MoCrNi₂ (space group I4/mmm, no. 139) by r2SCAN -> net magnetic moment 0.00 μB per formula unit
MnAs (space group Pnma, no. 62) by WC -> total magnetic moment 1.67 μB/formula unit
Sr₄S₃ (space group R3̄m, no. 166) by r2SCAN -> total magnetic moment 0.00 μB per formula unit
BaAl₄O₇ (space group C2/c, no. 15) by r2SCAN -> magnetic moment 0.00 μB per formula unit
Cu2Be9SnTe12 (space group P-42m) by r2SCAN -> magnetic moment 0.00 μB/formula unit
TiPt2Pd (space group P4mm) by PBE (remark: doubtful) -> magnetic moment 0.37 μB per formula unit
Ta₃Co₂B₃ (space group Cmcm, no. 63) by PBE -> net magnetic moment 0.00 μB per formula unit
Dion–Jacobson perovskite RbSr₂Nb₃O₁₀ by HSE06 -> total magnetic moment 0.00 μB per formula unit
CoPt₈ (space group I4/mmm, no. 139) by r2SCAN -> total magnetic moment per formula unit 4.32 μB
Na2MnAlS4 (space group I-4) by r2SCAN -> net moment m per formula unit 0.00 μ_B
Ni₇Pd (space group Fm3̄m, no. 225) by r2SCAN -> total spin moment per formula unit 5.64 μB
FeCoNiPt (space group Pmmm) by r2SCAN -> total magnetic moment per formula unit 6.03 μB
Ni₂AsPO₈ (space group Imm2, no. 44) by LDA (remark: another spin order may be lower) -> magnetic moment per formula unit 1.97 μB
Ti₂MnOs (space group Fm3̄m, no. 225) by LDA -> magnetic moment 0.41 μB/formula unit
AcNbO₄ (space group I4₁/a, no. 88) by r2SCAN -> net magnetic moment 0.00 μB/formula unit
Sr₃Rh₂Ge₂ (space group I4/mmm, no. 139) by r2SCAN -> total magnetic moment 0.71 μB/formula unit
CaMn₂NbO₆ (space group P1, no. 1) by PBEsol (remark: another spin order may be lower) -> total spin moment 1.0 μB/formula unit
MnNiGe (space group P6̄2m, no. 189) by r2SCAN -> magnetic moment 3.5 μB per formula unit
Ag₃FeCl₆ (space group R3, no. 146) by r²SCAN+rVV10 -> total spin moment 0.00 μB/formula unit
AgGeAs (space group C2, no. 5) by r²SCAN+rVV10 -> magnetic moment 0.00 μB per formula unit
Nb₉C₆Sb₂ (space group Cm, no. 8) by r2SCAN -> total spin moment 0.00 μB per formula unit
Ti₅Os (space group Cmmm, no. 65) by r2SCAN -> total magnetic moment 0.00 μB per formula unit
TcO2 (space group P21/c) by r²SCAN+rVV10 -> magnetic moment 0.00 μB/formula unit
Hf₅Rh₂In₄ (space group Pbam, no. 55) by r2SCAN -> total magnetic moment per formula unit 0.00 μB
Cu₅MnGa₆O₁₃ (space group P6̄m2, no. 187) by r²SCAN+U -> magnetic moment 0.00 μB/formula unit
Li₂Y₂US₆ (space group C2/m, no. 12) by r2SCAN -> net magnetic moment 0.00 μB/formula unit
GaZr₂MoN₅ (space group P1, no. 1) by r2SCAN -> magnetic moment 0.00 μB/formula unit
Sr₃Ni₂O₄(PO₄)₂ (space group C2/m, no. 12) by r²SCAN+U -> net magnetic moment 0.82 μB/formula unit
Mn₃CoRh₁₂ (space group P4/mmm, no. 123) by r2SCAN -> net moment m per formula unit 0.05 μ_B
KCoZrF₇ (space group Cmcm, no. 63) by r2SCAN (remark: another spin order may be lower) -> net magnetic moment 3.0 μB per formula unit
In₃GaAl₈P₁₂ (space group P1, no. 1) by r2SCAN -> total spin moment per formula unit 0.00 μB
Li₂BeH₄ (space group I4̄, no. 82) by r²SCAN+rVV10 -> net magnetic moment 0.00 μB per formula unit